Simulation summary

orthorhombic Ca2Pb in No. 62 / r²SCAN, quasi-harmonic to first order, at constant pressure, with the electrons' part, if any / heat capacity at constant pressure at room temperature (r2SCAN) 73.8 J/(mol K)